MgPuBr4 [P2/m, no. 10] | r2SCAN+rVV10 | calculated minimum direct band gap 0.20 eV | calculated SOC-corrected band gap 0.00 eV
MgPdPt4As [P4/mmm, no. 123] | r²SCAN | density of states at the Fermi energy including spin-orbit interaction 0.33 per eV per atom